First-principles data

1. Ca2OsIO6 (space group C2/m): r2SCAN meta-GGA mh at 4° to [100] 0.89 m₀, m* of holes at 4° from the normal to (001) 6.9 m₀, effective mass of holes in the b direction 14 m₀
2. C14H14S2 (space group P21): r2SCAN+rVV10 effective mass of holes in the b direction 33 m₀, hole mass 15° off the bc-plane normal 37 m₀
3. CuAuF5 (space group P-1): r2SCAN meta-GGA mh* (4° from b) 4.3 m₀, m* of holes at 8° from the normal to (001) 17 m₀
4. C11H11Br2NO5 (space group P-1): r2SCAN+rVV10 hole mass mh at 5 degrees from [1−11] 4.3 m₀, hole mass mh at 27 degrees from [11−1] 16 m₀